At the r2SCAN level, tetragonal CoGe4 (I4/mmm) shows an ε_2 at 3 eV excluding the intraband (Drude) term of 31 and an ε_2 at 5 eV excluding the intraband (Drude) term of 8.0.

According to r2SCAN, tetragonal MgTiPt14 (P4/mmm) has an ε_2 at 3 eV excluding the intraband (Drude) term of 14 and an ε_2 at 5 eV excluding the intraband (Drude) term of 5.4.

According to r2SCAN, orthorhombic Ca2Ag3Zn4 (Fmmm) has an ε_2 at 3 eV excluding the intraband (Drude) term of 4.2 and an ε_2 at 5 eV excluding the intraband (Drude) term of 3.4.

According to r2SCAN, Er3Pt4 (R-3) has an ε_2 at 3 eV excluding the intraband (Drude) term of 13 and an ε_2 at 5 eV excluding the intraband (Drude) term of 7.4.

At the r2SCAN level, cubic CeSn3 (Pm-3m) shows an ε_2 at 0.5 eV excluding the intraband (Drude) term of 72, an ε_2 at 0.75 eV excluding the intraband (Drude) term of 45, an ε_2 at 1 eV excluding the intraband (Drude) term of 43, an ε_2 at 1.25 eV excluding the intraband (Drude) term of 40, an ε_2 at 1.5 eV excluding the intraband (Drude) term of 36 and an ε_2 at 2 eV excluding the intraband (Drude) term of 25.

According to r2SCAN, monoclinic Mg4Ag2In5 (P2/m) has an ε_2 at 0.5 eV excluding the intraband (Drude) term of 148, an ε_2 at 0.75 eV excluding the intraband (Drude) term of 104, an ε_2 at 1 eV excluding the intraband (Drude) term of 81, an ε_2 at 1.25 eV excluding the intraband (Drude) term of 52, an ε_2 at 1.5 eV excluding the intraband (Drude) term of 33 and an ε_2 at 2 eV excluding the intraband (Drude) term of 16.

At the r²SCAN+U level, tetragonal BaLaTi2O6 (P4/mmm) shows an ε_2 at 3 eV excluding the intraband (Drude) term of 0.17 and an ε_2 at 5 eV excluding the intraband (Drude) term of 5.1.

At the r2SCAN level, tetragonal URu2Zn (P4/mmm) shows an ε_2 at 3 eV excluding the intraband (Drude) term of 26 and an ε_2 at 5 eV excluding the intraband (Drude) term of 16.

At the r2SCAN level, Mg4Ag15Sn (P4/mmm) shows an ε_2 at 0.5 eV excluding the intraband (Drude) term of 84, an ε_2 at 0.75 eV excluding the intraband (Drude) term of 24, an ε_2 at 1 eV excluding the intraband (Drude) term of 12, an ε_2 at 1.25 eV excluding the intraband (Drude) term of 8.7, an ε_2 at 1.5 eV excluding the intraband (Drude) term of 6.4 and an ε_2 at 2 eV excluding the intraband (Drude) term of 3.3.

At the r2SCAN level, orthorhombic ScHf2NiCu2Al3 (Amm2) shows an ε_2 at 3 eV excluding the intraband (Drude) term of 13 and an ε_2 at 5 eV excluding the intraband (Drude) term of 8.8.

According to r2SCAN, Sc5Rh4Cu (P4/mmm) has an ε_2 at 0.5 eV excluding the intraband (Drude) term of 78, an ε_2 at 0.75 eV excluding the intraband (Drude) term of 54, an ε_2 at 1 eV excluding the intraband (Drude) term of 36, an ε_2 at 1.25 eV excluding the intraband (Drude) term of 26, an ε_2 at 1.5 eV excluding the intraband (Drude) term of 17 and an ε_2 at 2 eV excluding the intraband (Drude) term of 8.0.

According to r2SCAN, orthorhombic SrAgIn (Imm2) has an ε_2 at 3 eV excluding the intraband (Drude) term of 6.3 and an ε_2 at 5 eV excluding the intraband (Drude) term of 3.9.

At the r2SCAN level, cubic Ba4ZnNb3O12 (Im-3m) shows an ε_2 at 0.5 eV excluding the intraband (Drude) term of 0.14, an ε_2 at 0.75 eV excluding the intraband (Drude) term of 0.00, an ε_2 at 1 eV excluding the intraband (Drude) term of 0.06, an ε_2 at 1.25 eV excluding the intraband (Drude) term of 1.1, an ε_2 at 1.5 eV excluding the intraband (Drude) term of 1.1 and an ε_2 at 2 eV excluding the intraband (Drude) term of 0.08.

At the r2SCAN level, orthorhombic CaCu2GaSi (Imm2) shows an ε_2 at 0.5 eV excluding the intraband (Drude) term of 18, an ε_2 at 0.75 eV excluding the intraband (Drude) term of 25, an ε_2 at 1 eV excluding the intraband (Drude) term of 13, an ε_2 at 1.25 eV excluding the intraband (Drude) term of 14, an ε_2 at 1.5 eV excluding the intraband (Drude) term of 18 and an ε_2 at 2 eV excluding the intraband (Drude) term of 14.

According to r²SCAN+rVV10, ZnNiTe (R3m) has an ε_2 at 0.5 eV excluding the intraband (Drude) term of 21, an ε_2 at 0.75 eV excluding the intraband (Drude) term of 22, an ε_2 at 1 eV excluding the intraband (Drude) term of 7.8, an ε_2 at 1.25 eV excluding the intraband (Drude) term of 4.3, an ε_2 at 1.5 eV excluding the intraband (Drude) term of 9.4 and an ε_2 at 2 eV excluding the intraband (Drude) term of 13.

According to r2SCAN, orthorhombic Ba3Pt2Sn3 (Cmcm) has an ε_2 at 0.5 eV excluding the intraband (Drude) term of 42, an ε_2 at 0.75 eV excluding the intraband (Drude) term of 30, an ε_2 at 1 eV excluding the intraband (Drude) term of 24, an ε_2 at 1.25 eV excluding the intraband (Drude) term of 14, an ε_2 at 1.5 eV excluding the intraband (Drude) term of 14 and an ε_2 at 2 eV excluding the intraband (Drude) term of 11.

According to r2SCAN, orthorhombic Y2Ag3Sn (Fmmm) has an ε_2 at 3 eV excluding the intraband (Drude) term of 8.1 and an ε_2 at 5 eV excluding the intraband (Drude) term of 7.4.

At the r2SCAN level, tetragonal ErGa6 (P4/nbm) shows an ε_2 at 0.5 eV excluding the intraband (Drude) term of 47, an ε_2 at 0.75 eV excluding the intraband (Drude) term of 40, an ε_2 at 1 eV excluding the intraband (Drude) term of 39, an ε_2 at 1.25 eV excluding the intraband (Drude) term of 44, an ε_2 at 1.5 eV excluding the intraband (Drude) term of 50 and an ε_2 at 2 eV excluding the intraband (Drude) term of 37.

According to r2SCAN, hexagonal ZrAuGa (P-6m2) has an ε_2 at 0.5 eV excluding the intraband (Drude) term of 0.25, an ε_2 at 0.75 eV excluding the intraband (Drude) term of 11, an ε_2 at 1 eV excluding the intraband (Drude) term of 33, an ε_2 at 1.25 eV excluding the intraband (Drude) term of 22, an ε_2 at 1.5 eV excluding the intraband (Drude) term of 21 and an ε_2 at 2 eV excluding the intraband (Drude) term of 26.

According to r²SCAN+rVV10, Ba2Pd4AgBi3 (P-4m2) has an ε_2 at 0.5 eV excluding the intraband (Drude) term of 55, an ε_2 at 0.75 eV excluding the intraband (Drude) term of 33, an ε_2 at 1 eV excluding the intraband (Drude) term of 24, an ε_2 at 1.25 eV excluding the intraband (Drude) term of 14, an ε_2 at 1.5 eV excluding the intraband (Drude) term of 12 and an ε_2 at 2 eV excluding the intraband (Drude) term of 11.

At the r2SCAN level, ScCuAs2 (P4/nmm) shows an ε_2 at 0.5 eV excluding the intraband (Drude) term of 27, an ε_2 at 0.75 eV excluding the intraband (Drude) term of 26, an ε_2 at 1 eV excluding the intraband (Drude) term of 17, an ε_2 at 1.25 eV excluding the intraband (Drude) term of 19, an ε_2 at 1.5 eV excluding the intraband (Drude) term of 22 and an ε_2 at 2 eV excluding the intraband (Drude) term of 18.

At the r2SCAN level, tetragonal Ca2MgPt4Ga3 (P-4m2) shows an ε_2 at 0.5 eV excluding the intraband (Drude) term of 93, an ε_2 at 0.75 eV excluding the intraband (Drude) term of 58, an ε_2 at 1 eV excluding the intraband (Drude) term of 39, an ε_2 at 1.25 eV excluding the intraband (Drude) term of 34, an ε_2 at 1.5 eV excluding the intraband (Drude) term of 22 and an ε_2 at 2 eV excluding the intraband (Drude) term of 14.

According to r2SCAN, BaPd2BiAs (P21/m) has an ε_2 at 3 eV excluding the intraband (Drude) term of 7.6 and an ε_2 at 5 eV excluding the intraband (Drude) term of 7.4.

At the r2SCAN level, tetragonal ScIr5P (P4/mmm) shows an ε_2 at 3 eV excluding the intraband (Drude) term of 24 and an ε_2 at 5 eV excluding the intraband (Drude) term of 12.